Ca3TeO6 (R-3) by r2SCAN => hole mass (in the ab plane) 3.8 m_e, hole mass (along c) 5.2 m_e
LiTlMnBr6 (P312) by r²SCAN+U+rVV10 => hole mass (in the ab plane) 1.2 m_e, hole mass (along c) 1.0 m_e
Y(SeH)Se (Pmn21) by r²SCAN+rVV10 => hole mass (along b) 0.59 m_e, hole mass (along c) 1.2 m_e, hole mass (along a) 1.3 m_e
NiVO4 (Imma) by r²SCAN+U => hole mass (along b) 1.1 m_e, hole mass (along a) 1.6 m_e, hole mass (along c) 7.8 m_e
Ca3Si8P14 (P21/c) by r2SCAN => hole mass (along b) 0.32 m_e, hole mass (along c) 0.36 m_e, hole mass (normal to the bc plane) 9.3 m_e
K2PbCl4 (Pbam) by r²SCAN+rVV10 => hole mass (along b) 0.94 m_e, hole mass (along c) 2.7 m_e, hole mass (along a) 3.1 m_e
Na2Zn2O3 (P21/c) by r2SCAN => hole mass (along b) 0.65 m_e, hole mass (at 4° from the normal to the bc plane) 1.5 m_e, hole mass (at 4° from c) 2.7 m_e
Ca2FeCrO5 (Pnma) by r²SCAN+U => hole mass (along a) 2.2 m_e, hole mass (along c) 2.3 m_e
Ba2BiO4 (C2) by r2SCAN => hole mass (along c) 0.56 m_e, hole mass (along b) 0.57 m_e
Li4FeSbTe2O12 (P1) by r²SCAN+U => hole mass (at 7° from [110]) 2.6 m_e, hole mass (at 10° from [1−10]) 16 m_e
CdIn2TiO6 (R3) by r2SCAN => hole mass (in the ab plane) 1.5 m_e, hole mass (along c) 2.6 m_e
C11H14ClN3O (P21) by r²SCAN+rVV10 => hole mass (along b) 2.1 m_e, hole mass (along a) 40 m_e